Simulation summary

We ran r²SCAN on AgAs2 in P21/c and found that its unit cell volume (Z = 4) is 274.4 Å³.

When BiNi₇S₁₆ in R3̄ is calculated with r²SCAN, the cell volume (hexagonal axes) is 1192 Å³ and the number of atoms in the cell is 72.